Computed values

Within DFT (PBEsol), SnTaF6 (Fm-3m, no. 225) is found to have a cell volume V of 679.9 Å³ and a number of formula units Z of 4.